compound & space group & case & functional & result \\
\hline
Fe12Ge3As2 & R32 & - & DFT (r2SCAN) & orbital-resolved DOS at E$_F$ for Fe 3d (eV⁻¹ per Fe atom) 0.64; orbital-resolved DOS at E$_F$ for Ge 4s (eV⁻¹ per Ge atom) 0.045; orbital-resolved DOS at E$_F$ for Ge 4p (eV⁻¹ per Ge atom) 0.34; orbital-resolved DOS at E$_F$ for As 4s (eV⁻¹ per As atom) 0.034; orbital-resolved DOS at E$_F$ for As 4p (eV⁻¹ per As atom) 0.34 \\
AuHgPd$_4$Zr$_2$ & Cmmm, no. 65 & - & GAM & density of states within about 0.4 eV of the Fermi energy 0.496 states/eV per atom; largest normal-mode wavenumber at the simulation cell's Brillouin-zone center 205.4 cm^-1 \\
VIrNiS$_4$ & Imma, no. 74 & - & r2SCAN + spin-orbit coupling & local orbital moment on V for spin quantisation along the c axis -0.026 μB; V orbital magnetic moment (spin quantization axis along a) -0.033 μB \\
ZnCd$_3$S$_3$Te & Pm, no. 6 & +1% (010) biaxial strain & DFT (r2SCAN) & strain energy 1.412 meV atom⁻¹; ⟨σ$_∥$⟩ (tension positive) 0.869 GPa \\